Crystal & Space group & Case & Functional & Result & experimental value \\
\hline
Sr$_{2}$FeH$_{6}$ & Fm$\bar{3}$m, cubic & - & DFT (PBEsol) & min. optical phonon freq. at Γ (imag. as negative) 140.5 1/cm; isotropically averaged linear thermal expansion coefficient (TEC) at 300 K 14.45 ppm/K; Grüneisen parameter at 300 K 1.317; heat capacity at 300 K under constant pressure 109.26 J/(mol K); entropy (298.15 K) 119.43 J/(mol K) & - \\
tetragonal hafnium(IV) oxide (HfO2) & - & at 7.5 GPa & DFT (PBEsol) & min. optical phonon freq. at Γ (imag. as negative) 112.8 1/cm; isotropically averaged linear thermal expansion coefficient (TEC) at 300 K 7.948 ppm/K; linear thermal expansion coefficient perpendicular to the c axis at 300 K 7.052 ppm/K; CTE ∥ c at 300 K 9.739 ppm/K; Grüneisen parameter at 300 K 1.956; heat capacity at 300 K under constant pressure 56.40 J/(mol K) & HfO2 (phase not stated) at ambient pressure: linear thermal expansion coefficient = 6.8 10⁻⁶/K, linear thermal expansion coefficient = 6.5 10⁻⁶/K (technical insulator ceramic), linear thermal expansion coefficient = 6.5 10⁻⁶/K (298 to 573 K, typical insulator ceramic), heat capacity = 60.25 J/(mol K) (298.15 K) \\
PdNiCu$_{3}$ & C2/c, monoclinic & on the lattice of PdAuCu3 & PBEsol+DMFT & Sommerfeld coefficient 11.775 mJ/(mol K²) & - \\
Co$_{3}$Ni & P6$_{3}$/mmc, hexagonal & -1.6% uniaxial strain along [1-100] & PBEsol+DMFT & Sommerfeld coefficient 81.92 mJ/(mol K²) & - \\
La$_{3}$CuIn$_{3}$ & C2/m, monoclinic & - & DFT (r2SCAN) & energy above the convex hull 46 meV/atom; cohesive energy per atom 3.80 eV per atom; DOS(E$_{F}$) 0.66 per eV per atom; band value of the electronic specific heat coefficient 10.92 mJ/(mol K²); crystallographic density D$_{x}$ 6.67 g/cc & - \\
Sc3Cu2Ga9 & Immm & - & DFT (r2SCAN) & energy above the convex hull 26 meV/atom; cohesive energy per atom 3.68 eV per atom; DOS(E$_{F}$) 0.38 per eV per atom; band value of the electronic specific heat coefficient 12.6 mJ/(mol K²); crystallographic density D$_{x}$ 6.43 g/cc & - \\
MgAg$_{6}$Zn$_{12}$ & R$\bar{3}$m, rhombohedral & - & DFT (r2SCAN) & energy above the convex hull 48 meV/atom; cohesive energy per atom 1.95 eV per atom; DOS(E$_{F}$) 0.21 per eV per atom; band value of the electronic specific heat coefficient 9.7 mJ/(mol K²); crystallographic density D$_{x}$ 8.14 g/cc & - \\
SrPd2SnP & Fmm2 & - & PBEsol+DMFT & Sommerfeld coefficient 4.065 mJ/(mol K²) & - \\
VNi$_{12}$Sb$_{3}$ & P4/mmm, tetragonal & - & DFT (r2SCAN) & energy above the convex hull 42 meV/atom; cohesive energy per atom 4.37 eV per atom; DOS(E$_{F}$) 0.76 per eV per atom; band value of the electronic specific heat coefficient 28.8 mJ/(mol K²); crystallographic density D$_{x}$ 9.56 g/cc; formation energy with SOC -0.107 eV per atom & - \\
MnRhAs & P$\bar{6}$2m, hexagonal & - & DFT (r2SCAN) & isobaric heat capacity at 300 K 73.8 J/(mol K); heat capacity per unit mass at 300 K 0.317 J/(g K); electronic heat capacity 0.9 J/(mol K) & - \\
orthorhombic Gd$_{2}$TiO$_{5}$ & - & - & DFT (r2SCAN) & vibrational entropy S$_{vib}$ at T = 50 K 16.0 J/(mol K); vibrational entropy S$_{vib}$ at T = 100 K 48.8 J/(mol K); vibrational entropy S$_{vib}$ at T = 200 K 116.8 J/(mol K); vibrational entropy S$_{vib}$ at T = 298 K 174.4 J/(mol K); vibrational entropy S$_{vib}$ at T = 600 K 296.8 J/(mol K); vibrational entropy S$_{vib}$ at T = 1000 K 394.4 J/(mol K) & - \\
monazite-type LaAsO4 & P21/c & - & DFT (r2SCAN) & constant-volume heat capacity at 50 K 22.8 J/(mol K); constant-volume heat capacity at 100 K 55.2 J/(mol K); constant-volume heat capacity at 200 K 92.4 J/(mol K); constant-volume heat capacity at 298 K 112.2 J/(mol K); constant-volume heat capacity at 600 K 136.8 J/(mol K); constant-volume heat capacity at 1000 K 144.6 J/(mol K) & - \\
Li$_{4}$Cu$_{2}$AsP & Pmn2$_{1}$, orthorhombic & - & r2SCAN, harmonic & ratio of the frequencies just above and just below the lowest phonon gap in r2SCAN (1 for a gapless spectrum) 1.15; phonon zero-point energy computed with the r2SCAN functional 42.7 meV/atom; S$_{vib}$(298 K, r2SCAN) 228.0 J/(mol K) & - \\
wurtz-stannite Cu$_{2}$CdSiS$_{4}$ & - & - & DFT (r2SCAN) & vibrational entropy S$_{vib}$ at T = 50 K 30.4 J/(mol K); vibrational entropy S$_{vib}$ at T = 100 K 83.2 J/(mol K); vibrational entropy S$_{vib}$ at T = 200 K 173.6 J/(mol K); vibrational entropy S$_{vib}$ at T = 298 K 240.0 J/(mol K); vibrational entropy S$_{vib}$ at T = 600 K 370.4 J/(mol K); vibrational entropy S$_{vib}$ at T = 1000 K 469.6 J/(mol K) & - \\
Ca$_{2}$InSi & P2$_{1}$/m, monoclinic & - & DFT (r2SCAN) & energy above the convex hull 54 meV/atom; cohesive energy per atom 3.35 eV per atom; DOS(E$_{F}$) 0.38 per eV per atom; band value of the electronic specific heat coefficient 3.60 mJ/(mol K²); crystallographic density D$_{x}$ 3.36 g/cc & - \\
orthorhombic Zr2AgN & Cmcm & - & DFT (r2SCAN) & energy above the convex hull 0.0 meV/atom; cohesive energy per atom 5.81 eV per atom; DOS(E$_{F}$) 0.36 per eV per atom; band value of the electronic specific heat coefficient 3.36 mJ/(mol K²); crystallographic density D$_{x}$ 7.78 g/cc & - \\
Ca2NiCuGa & Imm2 & - & DFT (r2SCAN) & energy above the convex hull 17 meV/atom; cohesive energy per atom 3.42 eV per atom; DOS(E$_{F}$) 0.56 per eV per atom; band value of the electronic specific heat coefficient 6.65 mJ/(mol K²); crystallographic density D$_{x}$ 4.54 g/cc & - \\
V$_{5}$MnFe$_{6}$ & Cmmm, orthorhombic & - & DFT (r2SCAN) & energy above the convex hull 69 meV/atom; cohesive energy per atom 4.62 eV per atom; DOS(E$_{F}$) 0.70 per eV per atom; band value of the electronic specific heat coefficient 19.7 mJ/(mol K²); crystallographic density D$_{x}$ 7.11 g/cc & - \\
Sc$_{4}$InC$_{2}$Sb & P$\bar{6}$m2, hexagonal & - & DFT (r2SCAN) & energy above the convex hull 12 meV/atom; cohesive energy per atom 5.31 eV per atom; DOS(E$_{F}$) 0.30 per eV per atom; band value of the electronic specific heat coefficient 5.60 mJ/(mol K²); crystallographic density D$_{x}$ 5.00 g/cc; formation energy with SOC -0.777 eV per atom & - \\
Ba2AuP & Fm-3m & - & r2SCAN+rVV10 & constant-volume heat capacity at 50 K 60.0 J/(mol K); constant-volume heat capacity at 100 K 84.4 J/(mol K); constant-volume heat capacity at 200 K 95.2 J/(mol K); constant-volume heat capacity at 298 K 97.6 J/(mol K); constant-volume heat capacity at 600 K 99.2 J/(mol K); constant-volume heat capacity at 1000 K 99.6 J/(mol K) & - \\
Mn$_{6}$Co$_{5}$Rh & Immm, orthorhombic & - & DFT (r2SCAN) & energy above the convex hull 76 meV/atom; cohesive energy per atom 4.19 eV per atom; DOS(E$_{F}$) 0.77 per eV per atom; band value of the electronic specific heat coefficient 21.7 mJ/(mol K²); crystallographic density D$_{x}$ 8.45 g/cc & - \\
Ba7Mg & Fm-3m & - & DFT (r2SCAN) & energy above the convex hull 75 meV/atom; cohesive energy per atom 1.94 eV per atom; DOS(E$_{F}$) 1.20 per eV per atom; band value of the electronic specific heat coefficient 22.56 mJ/(mol K²); crystallographic density D$_{x}$ 3.44 g/cc & - \\
hafnium germanate (HfGeO$_{4}$) & I4$_{1}$/amd, tetragonal & - & PET-OMAD-S (machine-learned potential) & isotropically averaged linear thermal expansion coefficient (TEC) at 300 K 2.888 ppm/K; Grüneisen parameter at 300 K 0.678; heat capacity at 300 K under constant pressure 110.64 J/(mol K); entropy (298.15 K) 110.88 J/(mol K) & - \\
Ca$_{2}$PtGe$_{2}$ & C2/m, monoclinic & - & DFT (r2SCAN) & energy above the convex hull 1 meV/atom; cohesive energy per atom 4.42 eV per atom; DOS(E$_{F}$) 0.32 per eV per atom; band value of the electronic specific heat coefficient 3.80 mJ/(mol K²); crystallographic density D$_{x}$ 6.44 g/cc; formation energy with SOC -0.891 eV per atom & - \\
Sc$_{3}$AsSe$_{2}$ & Immm, orthorhombic & - & DFT (r2SCAN) & vibrational entropy S$_{vib}$ at T = 50 K 14.4 J/(mol K); vibrational entropy S$_{vib}$ at T = 100 K 58.8 J/(mol K); vibrational entropy S$_{vib}$ at T = 200 K 138.6 J/(mol K); vibrational entropy S$_{vib}$ at T = 298 K 193.2 J/(mol K); vibrational entropy S$_{vib}$ at T = 600 K 294.0 J/(mol K); vibrational entropy S$_{vib}$ at T = 1000 K 370.2 J/(mol K) & - \\
Hf$_{4}$TiRh$_{5}$ & P4/mmm, tetragonal & - & DFT (r2SCAN) & energy above the convex hull 80 meV/atom; cohesive energy per atom 6.58 eV per atom; DOS(E$_{F}$) 0.88 per eV per atom; band value of the electronic specific heat coefficient 20.8 mJ/(mol K²); crystallographic density D$_{x}$ 12.67 g/cc; formation energy with SOC -0.854 eV per atom & - \\
Ir$_{5}$In$_{2}$Sn$_{5}$ & I4mm, tetragonal & - & DFT (r2SCAN) & energy above the convex hull 29 meV/atom; cohesive energy per atom 4.99 eV per atom; DOS(E$_{F}$) 0.54 per eV per atom; band value of the electronic specific heat coefficient 15.4 mJ/(mol K²); crystallographic density D$_{x}$ 12.4 g/cc; formation energy with SOC -0.244 eV per atom & - \\
ZrRh$_{2}$Si$_{2}$ & I4/mmm, tetragonal & - & DFT (r2SCAN) & energy above the convex hull 0.0 meV/atom; cohesive energy per atom 6.23 eV per atom; DOS(E$_{F}$) 0.35 per eV per atom; band value of the electronic specific heat coefficient 4.15 mJ/(mol K²); crystallographic density D$_{x}$ 7.71 g/cc & - \\
La$_{12}$AlSi$_{5}$ & Immm, orthorhombic & - & DFT (r2SCAN) & energy above the convex hull 34 meV/atom; cohesive energy per atom 4.64 eV per atom; DOS(E$_{F}$) 0.78 per eV per atom; band value of the electronic specific heat coefficient 33.1 mJ/(mol K²); crystallographic density D$_{x}$ 5.57 g/cc & - \\
LiUZrS4 & Imma & - & DFT (r2SCAN) & energy above the convex hull 39 meV/atom; cohesive energy per atom 5.30 eV per atom; DOS(E$_{F}$) 0.30 per eV per atom; band value of the electronic specific heat coefficient 4.97 mJ/(mol K²); crystallographic density D$_{x}$ 4.65 g/cc; formation energy with SOC -1.791 eV per atom & - \\
Ni12RhGa3 & P4/mmm & - & DFT (r2SCAN) & energy above the convex hull 32 meV/atom; cohesive energy per atom 4.56 eV per atom; DOS(E$_{F}$) 0.72 per eV per atom; band value of the electronic specific heat coefficient 27.4 mJ/(mol K²); crystallographic density D$_{x}$ 9.42 g/cc & - \\
Hf$_{4}$InAl & C2/m, monoclinic & - & DFT (r2SCAN) & energy above the convex hull 51 meV/atom; cohesive energy per atom 5.48 eV per atom; DOS(E$_{F}$) 0.46 per eV per atom; band value of the electronic specific heat coefficient 6.48 mJ/(mol K²); crystallographic density D$_{x}$ 11.36 g/cc; formation energy with SOC -0.244 eV per atom & - \\